Calculated properties

Cs7Np3O6Cl12 (space group I-43d) | r2SCAN+rVV10 | energy above hull: 0.0 meV/atom | cohesive energy: 4.43 eV/atom | states at Fermi level: 0.54 per eV per atom | unenhanced Sommerfeld coefficient: 35.8 mJ/(mol K²) | density: 4.36 g/cm³
Sc4IrCu3 (space group P4/mmm) | r2SCAN | energy above hull: 10 meV/atom | cohesive energy: 4.87 eV/atom | states at Fermi level: 0.62 per eV per atom | unenhanced Sommerfeld coefficient: 11.60 mJ/(mol K²) | density: 6.93 g/cm³ | formation energy with spin-orbit coupling: -0.498 eV/atom
Nb$_6$WRh (space group I4/mmm) | r2SCAN | energy above hull: 45 meV/atom | cohesive energy: 6.63 eV/atom | states at Fermi level: 0.65 per eV per atom | unenhanced Sommerfeld coefficient: 12.16 mJ/(mol K²) | density: 10.21 g/cm³ | formation energy with spin-orbit coupling: -0.130 eV/atom
Au$_3$Si (space group Pmmn) | r2SCAN | energy above hull: 62 meV/atom | cohesive energy: 3.69 eV/atom | states at Fermi level: 0.26 per eV per atom | unenhanced Sommerfeld coefficient: 2.44 mJ/(mol K²) | density: 14.57 g/cm³ | formation energy with spin-orbit coupling: 0.029 eV/atom
Ba$_5$CaAu$_4$ (space group C2/m) | r2SCAN | energy above hull: 57 meV/atom | cohesive energy: 3.21 eV/atom | states at Fermi level: 0.65 per eV per atom | unenhanced Sommerfeld coefficient: 15.4 mJ/(mol K²) | density: 6.03 g/cm³ | formation energy with spin-orbit coupling: -0.612 eV/atom
TlMnZrS3 (space group Cmcm) | r2SCAN | energy above hull: 47 meV/atom | cohesive energy: 4.56 eV/atom | states at Fermi level: 0.25 per eV per atom | unenhanced Sommerfeld coefficient: 3.48 mJ/(mol K²) | density: 5.51 g/cm³ | formation energy with spin-orbit coupling: -1.224 eV/atom
Ba$_3$Ga$_3$Ge$_2$ (space group Cmcm) | r2SCAN | energy above hull: 53 meV/atom | cohesive energy: 3.41 eV/atom | states at Fermi level: 0.27 per eV per atom | unenhanced Sommerfeld coefficient: 5.04 mJ/(mol K²) | density: 5.39 g/cm³
Sc$_8$Co$_6$GaGe (space group I4/mmm) | PBEsol+DMFT | electronic heat capacity coefficient γ: 37.66 mJ/(mol K²)
BaV$_4$F$_{12}$ (space group I4/mmm) | r2SCAN+U | energy above hull: 35 meV/atom | states at Fermi level: 0.24 per eV per atom | unenhanced Sommerfeld coefficient: 9.7 mJ/(mol K²) | density: 3.65 g/cm³
CuAu$_4$Zn$_2$Al (space group R-3m) | r2SCAN | energy above hull: 23 meV/atom | cohesive energy: 3.24 eV/atom | states at Fermi level: 0.24 per eV per atom | unenhanced Sommerfeld coefficient: 4.64 mJ/(mol K²) | density: 13.59 g/cm³ | formation energy with spin-orbit coupling: -0.235 eV/atom
Tc$_2$PdPt$_8$ (space group C2/m) | r2SCAN, harmonic, at constant volume | harmonic heat capacity at 298 K by r2SCAN: 264 J/(mol K)
TiAgGa$_2$ (space group P4/mmm), on the lattice of ZrAgGa2 | PBEsol+DMFT | electronic heat capacity coefficient γ: 5.628 mJ/(mol K²)
LaMgSn$_6$ (space group P4/mmm) | r2SCAN | energy above hull: 112 meV/atom | cohesive energy: 3.37 eV/atom | states at Fermi level: 0.49 per eV per atom | unenhanced Sommerfeld coefficient: 9.20 mJ/(mol K²) | density: 6.84 g/cm³ | formation energy with spin-orbit coupling: -0.217 eV/atom
HfTi$_2$Te$_4$ (space group C2/m) | r2SCAN+rVV10 | energy above hull: 27 meV/atom | cohesive energy: 4.66 eV/atom | states at Fermi level: 0.40 per eV per atom | unenhanced Sommerfeld coefficient: 6.58 mJ/(mol K²) | density: 7.31 g/cm³ | formation energy with spin-orbit coupling: -0.860 eV/atom
La$_2$MgGaN (space group P4/mmm) | r2SCAN | energy above hull: 98 meV/atom | cohesive energy: 4.28 eV/atom | states at Fermi level: 0.27 per eV per atom | unenhanced Sommerfeld coefficient: 3.15 mJ/(mol K²) | density: 5.63 g/cm³
Ba$_2$TiTaO$_6$ (space group P4/mmm) | PET-OMAD-S (machine-learned potential) | lowest optical phonon at the zone centre (negative if imaginary): 100.5 cm⁻¹ | mean linear thermal expansion coefficient at 300 K: 7.531 10⁻⁶/K | mean Grüneisen parameter at 300 K: 1.509 | heat capacity at constant pressure at 300 K: 206.9 J/(mol K) | entropy at 298.15 K: 223.4 J/(mol K)